r²SCAN+SOC run on MoFeIr2 (P4/mmm) finished: cell volume V = 53.93 Å³, number of atoms in the cell = 4
DFT-PBEsol run on AlNiCu4 (P4/mmm) (remark: doubtful: it relaxed to a cell whose proportions differ from the given one's by over 8%) finished: cell volume = 69.64 Å³, number of formula units Z = 1
sX-LDA run on AgInSTe (Cc) finished: unit cell volume = 452.0 Å³, number of formula units Z = 4
DFT (r2SCAN) run on K3NiO2 (P42/mnm) finished: unit cell volume = 252.4 Å³, number of atoms in the cell = 12
DFT-PBEsol run on Mg3CdO4 (Pm-3m) finished: volume of the conventional unit cell = 84.92 Å³, number of formula units Z = 1
DFT-PBEsol run on tantalum mononitride (TaN) (P63/mmc) finished: cell volume V = 42.50 Å³, number of atoms in the cell = 4
BEEF-vdW run on RuAl7 (P4/mmm) finished: volume of the unit cell (Z = 1) = 122.9 Å³
DFT (r2SCAN) run on InZr2SiN5 (P4/nmm) finished: conventional cell volume = 226.1 Å³, number of formula units Z = 2, volume per atom = 12.56 Å³
DFT (r2SCAN) run on HfZr3Au6In6 (I-42m) finished: volume of the conventional unit cell = 639.9 Å³, number of formula units Z = 2, volume per atom = 20.00 Å³
DFT (r2SCAN) run on UAsTe (I4/mmm) finished: cell volume = 312.7 Å³, number of atoms in the cell = 12
r²SCAN+U+rVV10 run on Ti3O4(SO4)2 (Cccm) finished: volume of the conventional unit cell (68 atoms) = 796.3 Å³, volume per atom = 11.71 Å³
DFT-PBEsol run on AgIn (P-3m1) finished: volume of the unit cell (4 atoms) = 82.06 Å³
rigid-ion Morse (force field) run on tetragonal germanium oxide finished: unit cell volume = 56.43 Å³, number of atoms in the cell = 6
DFT-PBEsol run on MoGaO2 (R-3m) finished: cell volume (hexagonal axes) = 136.0 Å³, number of formula units Z = 3, volume per atom = 11.34 Å³
DFT-PBEsol run on Hg2TeSe (P3m1) finished: conventional cell volume = 127.3 Å³, number of formula units Z = 1
Stillinger-Weber (force field) run on Hg2TeS (P-4m2) finished: volume of the unit cell = 116.3 Å³, number of formula units Z = 1
DFT (r2SCAN) run on YAu2Al3 (C2/m) finished: volume of the unit cell = 680.4 Å³, number of atoms in the cell = 36
DFT (r2SCAN) run on NbMoSi4 (P2) finished: volume of the conventional unit cell = 250.4 Å³, number of formula units Z = 3
rev-vdW-DF2 run on ZnCdCuO3 (P4mm) finished: conventional cell volume = 156.1 Å³, number of atoms in the cell = 12
DFT (r2SCAN) run on Zn2NI (Pnma) finished: cell volume = 317.1 Å³, number of formula units Z = 4
DFT-PBEsol run on AgH3NI (P21/m) finished: unit-cell volume = 187.5 Å³, number of formula units Z = 2
DFT-PBE run on CsRbSnI6 (F-43m) finished: volume of the unit cell (36 atoms) = 1707 Å³
DFT-PBEsol run on TaAs (I41md) finished: unit-cell volume = 136.7 Å³, number of atoms in the cell = 8, volume per atom = 17.08 Å³
DFT (r2SCAN) run on CsVSe3 (C2221) finished: conventional cell volume (Z = 4) = 585.6 Å³
DFT (r2SCAN) run on HfBeSi (P63/mmc) finished: unit cell volume = 83.94 Å³, number of atoms in the cell = 6
DFT-PBEsol run on Ti2Nb2Ge3 (R-3m) finished: cell volume (hexagonal axes, 21 atoms) = 367.8 Å³
DFT-PBEsol run on SnGe2SiO8 (Pmmn) finished: cell volume V (24 atoms) = 233.6 Å³, volume per atom = 9.735 Å³
DFT (r2SCAN) run on YBiV2O8 (I-4m2) finished: volume of the conventional unit cell = 332.5 Å³, number of atoms in the cell = 24
DFT (r2SCAN) run on Tl4Cu2Fe4O9 (Cm) finished: unit cell volume (38 atoms) = 643.0 Å³
DFT-PBEsol run on SnZnS2 (P-4m2) finished: unit cell volume = 100.1 Å³, number of atoms in the cell = 4
DFT (r2SCAN) run on Ta3Be2GaC (F-43m) finished: unit-cell volume = 1474 Å³, number of atoms in the cell = 112, volume per atom = 13.16 Å³
DFT-PBEsol run on Cs2NaInF6 (Fm-3m) finished: volume of the conventional unit cell = 698.0 Å³, number of formula units Z = 4